Simulation summary

r2SCAN+rVV10 run on C14H13Cl2NO2S [P-1] finished: N 2p orbital occupancy per atom = 3.9, centre of gravity of the occupied N 2p states with respect to the top of the valence band = -5.28 eV, S 3p orbital occupancy per atom = 1.5, centre of gravity of the occupied S 3p states with respect to the top of the valence band = -7.35 eV, Cl 3p orbital occupancy per atom = 5.0, centre of gravity of the occupied Cl 3p states with respect to the top of the valence band = -3.15 eV
HSE06 run on triclinic WO3 [P-1], C on O's site, site 2i at 0.22 0.03 1.01 (remark: further charges may be stable) finished: E(+/0) - E_VBM = 2.97 eV, E_CBM - E(+/0) = 0.00 eV
r²SCAN run on La10S19 [P42/n] finished: wavenumber of the most intense infrared band = 182 cm⁻¹, integrated intensity of the strongest infrared absorption band = 2697 km/mol, total integrated IR intensity = 13526 km/mol, highest polar longitudinal optical phonon frequency = 410 cm⁻¹
PET-MAD-S 1.6 (machine-learned potential) run on CMoV [P-3m1], 2 + 2 superlattice finished: elastic modulus C44 = 66.59 GPa, Poisson's ratio νH in the Hill approximation = 0.300, longitudinal sound velocity vl (polycrystalline) = 7.051 km s⁻¹, transverse acoustic velocity vT in polycrystalline form = 3.768 km s⁻¹, θD^el = 553.0 K
HSE06 run on amorphous SiO2, interstitial Br, mean over sites (remark: this method failed its lab check; a learned potential made the glass; HSE06 spreads holes too much in silica) finished: effective Hubbard U in charge state 0 = 2.19 eV
PBEsol run on RbCuF3 [I4/mcm], (100) surface, 8.8 Å film finished: electronic DOS in a window of about ±0.2 eV centered on the Fermi energy = 0.253 states/eV per atom
r²SCAN run on TaRuAs [F-43m] (remark: signs depend on the cell's orientation) finished: NLO coefficient d14 = -33.2 pm/V
r²SCAN run on half-Heusler LiCdAs [F-43m] finished: root-mean-square displacement of Li along one axis at 298 K = 0.144 angstrom, root-mean-square displacement of Cd along one axis at 298 K = 0.111 angstrom, root-mean-square displacement of As along one axis at 298 K = 0.094 angstrom
HSE06 run on As3Ga2N3Sb4 [Pmm2] finished: electronic DOS in a window of about ±0.4 eV centered on the Fermi energy = 0.179 states/eV per atom
optB88-vdW run on Mg3La3NiPd2 [P-62m] finished: electronic DOS in a window of about ±0.2 eV centered on the Fermi energy = 0.728 states/eV per atom
r²SCAN run on SrCu5Ga2 [Immm] finished: size of the Ga NMR quadrupolar coupling CQ = 25.8 MHz, highest Ga NQR frequency = 13.3 MHz
r²SCAN run on post-perovskite CaO3Ru, 99Ru Mössbauer spectroscopy finished: Ru isomer shift δ (vs. Ru metal) = -0.22 mm/s, eQV_zz(Ru) = 1.00 mm/s, EFG Vzz (Ru) = 12.9 ×10²¹ V/m², (Vxx − Vyy)/Vzz at the Ru site = 0.05
r2SCAN+rVV10 run on hexagonal MoN(11-20)/hexagonal MoS2(0001) (remark: this method failed a lab check: work of separation) finished: work of separation = 1.35 J/m^2
HSE06 run on Cu3FrS2 [P-3m1] finished: calculated minimum direct energy gap = 2.86 eV, calculated band gap with SOC = 2.63 eV, calculated min. direct gap (incl. SOC) = 2.84 eV
r²SCAN run on Ir2PdSc4 [R-3m] finished: Drude plasma frequency = 4.09 eV, rms Fermi velocity ⟨v_F²⟩^(1/2) = 4.85 ×10⁵ m/s, electrical resistivity times electron MFP = 14.7 ×10⁻¹⁶ Ω m², minimum unscreened plasma frequency = 4.06 eV, ωp,max = 4.17 eV, product of resistivity and electron mean free path along the most favourable axis = 14.0 ×10⁻¹⁶ Ω m²
r2SCAN+rVV10 with HSE06 band edges run on ordered Mg0.8Zn0.2Se [R3m], hydrogen interstitial defect (H_i) finished: E(+/−) - E_VBM = 1.60 eV, E_CBM - E(+/−) = 1.45 eV
HSE06 run on Ba2Rh2Zn [R-3m], -1.6% biaxial strain in the (0001) plane (remark: doubtful) finished: strain energy per atom = 7.216 meV atom⁻¹
r²SCAN run on Sn2B2O5 [P1] finished: modulus of hydrostatic compression = 47.5 GPa
r²SCAN run on TaNb3(PO4)6 [R3] finished: mean Bader effective charge QB of Ta = 3.17 e, mean Bader effective charge QB of Nb = 2.81 e, mean Bader effective charge QB of P = 3.92 e, mean Bader effective charge QB of O = -1.46 e
r2SCAN+rVV10 run on CuInTe2 [R3m] finished: PDOS(EF) of copper 3d orbitals per eV per atom of Cu = 0.065, PDOS(EF) of indium 5s orbitals per eV per atom of In = 0.045, PDOS(EF) of indium 5p orbitals per eV per atom of In = 0.013, PDOS(EF) of tellurium 5s orbitals per eV per atom of Te = 0.004, PDOS(EF) of tellurium 5p orbitals per eV per atom of Te = 0.077
r2SCAN+rVV10 run on Br8Ca2SnSr [P2/m] finished: formation enthalpy = -1.93 eV atom⁻¹
r²SCAN run on NTaTi [P3m1] finished: a-axis plasma energy = 3.1 eV, c-axis plasma frequency = 3.8 eV
r²SCAN run on YNi2Ge [R-3m] finished: reflectivity for light of wavelength 450 nm = 44 %, reflectivity for light of wavelength 550 nm = 54 %, reflectivity for light of wavelength 633 nm = 61 %, reflectivity for light of wavelength 650 nm = 61 %
r²SCAN run on Cu8Ni2Zn [C2/m] finished: size of the Zn NMR quadrupolar coupling CQ = 5.65 MHz, highest Zn NQR frequency = 1.70 MHz
r2SCAN+rVV10 with HSE06 band edges run on InS3Sb [Pnma], substitutional tin impurity at the antimony site (Sn_Sb) (remark: further charges may be stable) finished: no-phonon line energy for electron trapping by the defect in charge state 0 = 1.36 eV, relaxation energy E_rel (electron capture, initial charge 0) = 0.45 eV, mean energy of the phonons coupled to electron capture by a center of charge 0 = 25 meV, lower limit on the Huang–Rhys factor for electron capture by a center of charge 0 = 17.7, classical electron capture barrier for charge state 0 = 0.47 eV, peak photon energy emitted if electron capture by the 0 charge state is radiative = 0.92 eV
PET-OMat-S (machine-learned potential) run on GeHf3Si2V3 [P-62m] (remark: without LO-TO splitting) finished: highest Γ-point phonon frequency = 369 cm⁻¹
r²SCAN run on AuLuSi [P-6m2] finished: N(EF) = 0.14 per eV per atom
PBEsol+DMFT at 600 K, paramagnetic run on CrNb8O7Ti [P4/mmm], double counting: following, bands: pbesol, kelvin: 600 finished: PM-state E_gap (DMFT) = 0.0 eV, local magnetic moment at long times in dynamical mean-field theory = 2.06 μ_B, equal-time local moment from DMFT = 2.84 μ_B
HSE06 run on H3KO4Ti [R-3] finished: formation enthalpy = -1.90 eV atom⁻¹
HSE06 + SOC run on AsSr [P-62m] finished: Seebeck coefficient S (undoped, DOS scattering, 300 K) = -638 μV K⁻¹, Seebeck coefficient S (undoped, DOS scattering, 600 K) = -349 μV K⁻¹, Seebeck coefficient S (undoped, DOS scattering, 900 K) = -257 μV K⁻¹
r2SCAN+rVV10 run on BiSF [P3m1] finished: EFG Vzz (Bi) = -16.6 ×10²¹ V/m², (Vxx − Vyy)/Vzz at the Bi site = 0.00, size of the Bi NMR quadrupolar coupling CQ = 169 MHz, highest Bi NQR frequency = 28.2 MHz, EFG Vzz (S) = -4.48 ×10²¹ V/m², (Vxx − Vyy)/Vzz at the S site = 0.00
r2SCAN + SOC run on Ge2TeSe [Pmc21], electrons (remark: The undoped crystal's own electrons and holes change the coefficient by 10 μV/K or more up to 10¹⁹ per cm³ at 600 K and up to 10²⁰ at 900 K, and the second set's often at heavier doping and lower temperature too. Those values, of which some even have their sign reversed, hang on the gap, and on giving electrons and holes the same relaxation time. r2SCAN usually makes a gap too narrow. HSE06 gives these bands a gap of 0.36 eV) finished: Seebeck coefficient α for a doping density of 1e+18/cm³ at 300 K = -417 μV K⁻¹, Seebeck coefficient α for a doping density of 1e+19/cm³ at 300 K = -242 μV K⁻¹, Seebeck coefficient α for a doping density of 1e+20/cm³ at 300 K = -99 μV K⁻¹, Seebeck coefficient α for a doping density of 1e+21/cm³ at 300 K = -35 μV K⁻¹